Computed values

Gd2Ir3PtSi4 (space group P-4m2) | r2SCAN | calculated band gap: 0.0 eV
Zr(OH)2F2·5H2O (space group P-1) | r2SCAN+rVV10 | density: 2.33 g/cm³ | energy above competing phases: 14 meV/atom | cohesive energy: 4.12 eV/atom